At the r²SCAN level, BaCuO7V2 [No. 62] (600 K) shows a v_median of heat carriers along the axis of smallest κ of 2.0 km/s and a median lifetime of the phonons responsible for heat conduction along the hardest heat-flow direction of 3.5 ps.
According to r²SCAN, a Ta_Zr-Ga_Zr pair in monoclinic zirconium dioxide (remark: some electrons of Ga_Zr–Ta_Zr(-3) may be the host's own) has a (-/3-) defect level above the top of the valence band of 4.47 eV.
At the PBEsol level, Ag6InSn2 [No. 12] shows an average DOS within approximately ±0.2 eV of the Fermi level of 0.348 states/eV per atom.
According to r²SCAN, BaCu2(AsO4)2 [P21/c] has a √⟨u²⟩ per Cartesian component for Ba at 298 K of 0.109 angstrom, a √⟨u²⟩ per Cartesian component for Cu at 298 K of 0.101 angstrom, a √⟨u²⟩ per Cartesian component for As at 298 K of 0.078 angstrom and a √⟨u²⟩ per Cartesian component for O at 298 K of 0.109 angstrom.
According to HISS, MnB [I41/amd] has an average DOS within approximately ±0.2 eV of the Fermi level of 0.159 states/eV per atom, a spin polarisation of the electronic states near the Fermi level of -30.79 % and a maximum atom-resolved spin moment of 3.663 μB.
According to PBEsol, AuCaSnZn2 [No. 107] has a wavenumber of the lowest-lying optical phonon at the Brillouin zone centre (negative if imaginary) of 46.37 cm-1, an ab-plane electron-phonon resistivity at 300 K of 20.65 micro-ohm cm, a c-axis electron-phonon resistivity at 300 K of 15.71 micro-ohm cm, an EPC constant λ of 0.608 and an electron MFP at 300 K of 6.401 nm.
At the r²SCAN level, CuSc2Si [No. 38] shows an interband part of Im ε(ω) at a photon energy of 0.5 eV of 41, an interband part of Im ε(ω) at a photon energy of 0.75 eV of 38, an interband part of Im ε(ω) at a photon energy of 1 eV of 30, an interband part of Im ε(ω) at a photon energy of 1.25 eV of 25, an interband part of Im ε(ω) at a photon energy of 1.5 eV of 24 and an interband part of Im ε(ω) at a photon energy of 2 eV of 18.
According to DD-r²SCANH with spin-orbit coupling, HgLi2O4Si [No. 121] has a calculated E_g of 3.87 eV.
At the optPBE-vdW level, Mg2O4Zr [No. 12] shows a cell volume per atom of 13.2 A^3/atom.
At the r²SCAN+rVV10 level, Bi3Na3PaSe8 [No. 166] shows a Bi quadrupolar coupling constant C_Q (absolute value) of 49.7 MHz and a highest zero-field quadrupole resonance frequency of the Bi nuclei of 8.08 MHz.
According to r²SCAN, CrGaRuV [No. 216] has an incompressibility of 189 GPa.
According to PBEsol+DMFT, Au_Mg (site 2 of 5) in Mg15Mn [No. 187] (sublattice concentration 1/30) has a largest persistent d-electron local moment in the paramagnet of 3.210 μB and a largest instantaneous d-electron local moment of 3.333 μB.
At the HSE06 level, BeNaP(100) surface [No. 129] (slab thickness = 5.6 Å) shows a surface energy σ of 0.65 J/m².
At the HSE06 level, H_i in bodieite (Bi2O10STe2) shows a (+/-) defect level above the top of the valence band of 3.37 eV and a (+/-) defect level below the bottom of the conduction band of 1.57 eV.
At the r²SCAN level, Ba2CuO6Te(111) surface [No. 2] (Ba termination above O) shows a magnetic moment within the atomic spheres of the uppermost Cu atoms of 0.58 μB.
At the r²SCAN level, barium metaniobate (BaNb2O6) [No. 55] (300 K) shows a median speed of the phonons responsible for heat conduction along the easiest heat-flow direction of 3.8 km/s and a median relaxation time of heat-carrying phonons along the highest-κ direction of 0.83 ps.
According to MACE-MPA-0 (machine-learned potential), Fe2NiPdSn4Ta4 [No. 82] has a wavenumber of the lowest-lying optical phonon at the Brillouin zone centre (negative if imaginary) of 83.21 cm-1.
At the r²SCAN level, GePt5Y [No. 123] shows a DOS at E_F with SOC of 0.26 per eV per atom.
According to r²SCAN shifted to the HSE06 gap, CaCuHoSe3 [No. 63] has a zero-frequency electronic refractive index of 2.62, a high-frequency dielectric constant of 6.84, a real refractive index (589 nm) of 2.85, a long-wavelength refractive-index anisotropy of 0.055, a birefringence at 589 nm of 0.071 and a direct absorption edge (α = 1 μm⁻¹) of 2.52 eV.
At the r²SCAN level, AsC2PV4 [No. 187] shows a single-crystal elastic constant C11 of 380 GPa, a single-crystal elastic constant C12 of 122 GPa, a single-crystal elastic constant C13 of 162 GPa, a single-crystal elastic constant C33 of 387 GPa and a single-crystal elastic constant C44 of 192 GPa.
According to HSE06, Pb8ScIn15O40 [Cm] has a calculated electronic band gap E_g with SOC included of 1.71 eV.
According to r²SCAN, HoRhZn [No. 62] has a modulus of elasticity in shear of 33.5 GPa, a modulus of elasticity of 91.5 GPa, a transverse contraction ratio of 0.37, a density of 10.1 g/cm^3, a bulk modulus −V(∂P/∂V) of 114 GPa and a universal anisotropy index (5G_V/G_R + K_V/K_R − 6) of 0.73.
According to HSE06, WMo3Te2Se4S2 [P3m1] has a calculated E_g of 0.00 eV.
At the r²SCAN level, PS4Sc4 [No. 87] shows an unscreened plasma energy of the conduction electrons of 3.01 eV, a lowest plasmon energy of 1.05 eV, an optical transparency window width ΔE above the plasmon of 0.00 eV, an α_s (opaque sample) of 68 %, a T_vis of a 10 nm film of 52 % and a bandwidth of hyperbolic dispersion of 0.00 eV.